formula	symmetry	functional	magnetic moment [μB per formula unit]
LaGdOs2P2O2	P4mm	r2SCAN	0.00